| Crystal | Space group | Method | Remark | Δn (n$_e$ − n$_o$) |
|---|---|---|---|---|
| Sc$_2$BiAsO$_6$ | R3m | r2SCAN | doubtful: two programs disagree under PBEsol | -0.085 |